Ni2CuAl2 (C2/c, no. 15) / r2SCAN / abs(CQ) for Cu 20.8 MHz / highest-frequency Cu NQR line 10.4 MHz / zz component of the Al electric-field-gradient tensor in its principal axis system 0.99 ×10²¹ V/m² / ηQ(Al) 0.34 / abs(CQ) for Al 3.51 MHz / highest-frequency Al NQR line 1.03 MHz
LaCu2O4 (C2/c, no. 15) / r2SCAN / enthalpy of formation -1.85 eV per atom
BaCl2(001) (Pnma)/InSb(111)A (F-43m) / r2SCAN+rVV10 / ideal work of separation 0.54 J m-2 / minimum distance across the interface d_min 2.76 Å
FePd5Pt2 (Pbam, no. 55) / r2SCAN / local magnetic moment on Fe 3.58 μB / local magnetic moment on Pt 0.40 μB
Ta3In (P4/mmm, no. 123), (110)-oriented surface, 9.6 Å slab / LDA / electronic density of states near the Fermi level (within about 0.2 eV) 0.852 states/eV per atom
Sr2GaAsN (P21/m, no. 11) / r2SCAN / local magnetic moment on As 0.04 μB / local magnetic moment on N 0.03 μB
interface of CdS0.8125Se0.1875 with Cd0.75Mg0.25S grown on InP(001) / HSE06 + SOC / Ec(second layer) - Ec(first layer) 0.330 eV / Ev(first layer) - Ev(second layer) 0.302 eV / computed energy gap of the first layer 1.90 eV / computed energy gap of the second layer 2.54 eV
Cu2CdGeTe2Se2 (I-42m), random alloy / r2SCAN+rVV10 / average Cu–Te bond length 2.55 Å / average Cu–Se bond length 2.41 Å / average Cd–Te bond length 2.81 Å / average Cd–Se bond length 2.67 Å / average Ge–Te bond length 2.61 Å / average Ge–Se bond length 2.43 Å
PbBi4Te7 (P-3m1) / HSE06 + SOC / undoped thermopower S at 300 K with relaxation time inversely proportional to the DOS -90 μV/K / undoped thermopower S at 600 K with relaxation time inversely proportional to the DOS -106 μV/K / undoped thermopower S at 900 K with relaxation time inversely proportional to the DOS -97 μV/K
TlSCN (Pbcm, no. 57) / r2SCAN / electron effective mass along c 0.32 m_e / effective mass of electrons along the crystallographic b axis 0.50 m_e / a-axis electron effective mass 0.77 m_e
FeIr2Rh (Pmm2, no. 25), neutral Ir vacancy (next to 4 Fe, 6 Ir and 2 Rh), supercell of 32 atoms / r2SCAN (remark: not the ground state) / electronic density of states near the Fermi level (within about 0.4 eV) 0.978 states/eV per atom / spin polarization near EF -0.70 % / net spin magnetisation per cell 26.98 μB / maximum local spin moment 3.273 μB
SbSe2 (C2/m, no. 12) / r2SCAN+rVV10 / shear modulus 13.5 GPa / elastic modulus 34.5 GPa / Poisson ratio (ν) 0.28 / density 5.46 g/cm³ / bulk modulus B 22.4 GPa / universal anisotropy index (5G_V/GR + KV/KR − 6) 3.5